DFT results

| Compound | Space group | Case | Method | Remark | Result |
|---|---|---|---|---|---|
| NdH2O2Cl | P21/m | (010) surface, 3.8 Å film | DFT (PBEsol) | - | surface energy per unit area 0.4 J/m2 |
| Sm2ReC2 (samarium rhenium carbide) | Pnma | - | DFT (r2SCAN) | - | 5d-projected local density of states at the Fermi level per eV per samarium atom 0.44; 5d-projected local density of states at the Fermi level per eV per rhenium atom 0.47; 2p-projected local density of states at the Fermi level per eV per carbon atom 0.13 |
| Nb-V-W compound Nb5VW4 | P4/mmm | (101) facet, 9.4 Å thin film | HSE12 | - | electron work function 3.8 eV |
| B2NP | Pmn21 | - | DFT (LDA) | without LO-TO splitting | ω_max(Γ) 1014 cm⁻¹ |
| ordered Ge0.5Si0.5O2 | P-421m | -1.6% (100) biaxial strain | LAK | - | calculated minimum direct energy gap 4.452 eV |
| LaSn4 | Imma | - | DFT (r2SCAN) | - | atomic volume 28 A^3/atom |
| BaZnSnF6 (barium zinc tin fluoride) | P3 | - | DFT (r2SCAN) | - | Pugh's ductility index (B/G) 2.18; longitudinal sound velocity 3.84 km/s; transverse elastic wave velocity v_t 2.05 km/s; mean sound velocity v_m 2.29 km/s; Debye temp. 277 K; theoretical minimum κ_L 0.73 W/(m·K) |
| tetragonal SZO(110) surface | I4/mcm | top layer O, then Zr2O2, from the bulk band edges | DFT (r2SCAN) | - | valence band maximum below the vacuum level 6.0 eV |